DFT results

Task: estimate the r2SCAN+U result for Y₃UO₇ in #63.
Answer: energy above the convex hull 37 meV per atom and density ρ 6.59 g/cm^3

Task: estimate the r²SCAN result for AgCoIO6 in C2.
Answer: energy above the convex hull 9 meV per atom, cohesive energy (E_coh) 3.42 eV/atom, density ρ 6.14 g/cm^3 and formation energy with SOC -0.537 eV/atom

Q: What does r2SCAN+rVV10 give for C₅H₃Br₂HgI₂N in #15?
A: The energy above the convex hull is 278 meV per atom, the cohesive energy (E_coh) is 4.08 eV/atom, the density ρ is 4.12 g/cm^3 and the formation energy with SOC is -0.013 eV/atom.

Q: What does r2SCAN+U give for Ce₂O₂IBr in #99?
A: The energy above the convex hull is 5 meV per atom and the density ρ is 5.80 g/cm^3.

Task: estimate the r2SCAN+rVV10 result for Ga₂TeSeS in #9.
Answer: energy above the convex hull 45 meV per atom, cohesive energy (E_coh) 3.47 eV/atom, density ρ 4.74 g/cm^3 and formation energy with SOC -0.596 eV/atom

Q: What does r2SCAN+rVV10 give for Na3IrCl7 in Cm?
A: The energy above the convex hull is 82 meV per atom, the cohesive energy (E_coh) is 3.25 eV/atom, the density ρ is 2.85 g/cm^3, the formation energy with SOC is -1.425 eV/atom and the cohesive energy with SOC is 3.17 eV/atom.

Task: estimate the r2SCAN+rVV10 result for C₁₃H₁₆N₂O₃Pd in #2.
Answer: energy above the convex hull 173 meV per atom, cohesive energy (E_coh) 4.80 eV/atom and density ρ 1.87 g/cm^3

Task: estimate the r2SCAN+rVV10 result for PbGeI₄ in #12.
Answer: energy above the convex hull 11 meV per atom, cohesive energy (E_coh) 2.67 eV/atom, density ρ 5.58 g/cm^3 and formation energy with SOC -0.459 eV/atom

Task: estimate the r²SCAN result for Ra₂InO₃F in #129.
Answer: energy above the convex hull 0.0 meV per atom, cohesive energy (E_coh) 4.82 eV/atom, density ρ 8.19 g/cm^3 and formation energy with SOC -2.709 eV/atom

Q: What does r2SCAN+rVV10 give for V2O5 in Cmcm?
A: The energy above the convex hull is 58 meV per atom, the cohesive energy (E_coh) is 5.89 eV/atom and the density ρ is 3.09 g/cm^3.
When V2O5 (Pmmn) is measured, the cohesive energy is 5.68 eV per atom (atomization enthalpy at 298 K, from measured heats, thermochemical cycle). When V2O5 (shcherbinaite, Pmmn) is measured, the density is 3.36 g/cm³ (synthetic).

Task: estimate the r2SCAN+rVV10 result for WSe₆AtCl₆ in #2.
Answer: energy above the convex hull 3 meV per atom, density ρ 4.61 g/cm^3 and formation energy with SOC -0.562 eV/atom

Q: What does r2SCAN+rVV10 give for CsAuAsS₃ in #12?
A: The energy above the convex hull is 13 meV per atom, the cohesive energy (E_coh) is 3.39 eV/atom, the density ρ is 4.92 g/cm^3 and the formation energy with SOC is -0.565 eV/atom.

Q: What does r2SCAN+rVV10 give for Rb₂LiSrCl₅ in #36?
A: The energy above the convex hull is 30 meV per atom, the cohesive energy (E_coh) is 3.76 eV/atom and the density ρ is 2.81 g/cm^3.

Task: estimate the r2SCAN+rVV10 result for Ba₃ScSb₃ in #14.
Answer: energy above the convex hull 0.0 meV per atom, cohesive energy (E_coh) 4.02 eV/atom, density ρ 4.80 g/cm^3 and formation energy with SOC -1.269 eV/atom

Q: What does r2SCAN+rVV10 give for C₁₉H₁₉NO in #9?
A: The energy above the convex hull is 162 meV per atom, the cohesive energy (E_coh) is 5.03 eV/atom and the density ρ is 1.35 g/cm^3.

Q: What does r²SCAN give for Sr₂AuN in #166?
A: The energy above the convex hull is 8 meV per atom, the cohesive energy (E_coh) is 3.69 eV/atom, the density ρ is 6.62 g/cm^3 and the formation energy with SOC is -0.715 eV/atom.